Computed values

According to r2SCAN, InAlN2 [R3m] (-1.6% biaxial strain in the (10-10) plane) (remark: without LO-TO splitting) has a highest Γ-point phonon frequency of 763 cm-1.